We ran DFT-PBEsol on MoN (Pnma) (-2.4% uniaxial deformation along [001], cell otherwise fixed) and found that its density of states within about 0.2 eV of the Fermi level is 0.412 states/eV per atom, its energy relative to the unstrained cell is 10.37 meV/atom and its uniaxial stress, positive in tension is -14.25 GPa.